Compound, Symmetry, System, Method, Result
CdLi₂SiS₄, #31, substitutional P impurity at the S site (P(S)), "the study of a defect (r2SCAN, against HSE06's band edges)", defect formation energy at mid-gap under the most favorable growth conditions 1.44 eV
TiCu₄Te₄, #215, H in an interstitial position (Hᵢ), "the study of a defect (r2SCAN, against HSE06's band edges)", defect formation energy at mid-gap under the most favorable growth conditions 1.49 eV; formation energy of H_i⁺ at the VBM relative to H₂ gas 1.21 eV
HfBaSi₃O₉, #188, H in an interstitial position (Hᵢ), "the study of a defect (r2SCAN, against HSE06's band edges)", defect formation energy at mid-gap under the most favorable growth conditions 1.23 eV
SnMgCu₂Te₄, #121, Ag in an interstitial position (Agᵢ), "the study of a defect (r2SCAN+rVV10, against HSE06's band edges)", "defect formation energy at mid-gap under the most favorable growth conditions 0.83 eV; formation energy of the interstitial with the Fermi level at midgap, referenced to the pure element 0.79 eV"